First-principles data

Ta₂PdSe₄S₂ [C2/m] was studied in r²SCAN+rVV10, where its energy above the convex hull equals 6 meV atom⁻¹, its atomisation energy per atom equals 5.08 eV atom⁻¹, its DOS(EF) equals 0.16 per eV per atom, its bare electronic specific heat coefficient γ equals 3.33 mJ/(mol K²), its density equals 7.37 g/cm^3 and its energy of formation including the spin-orbit interaction equals -0.847 eV atom⁻¹.
Within DFT (r2SCAN), SrMg₂₂Ga₆ [Fm3̄m] is found to have an energy above the convex hull of 51 meV atom⁻¹, an atomisation energy per atom of 2.03 eV atom⁻¹, a DOS(EF) of 0.31 per eV per atom, a bare electronic specific heat coefficient γ of 21.5 mJ/(mol K²) and a density of 2.64 g/cm^3.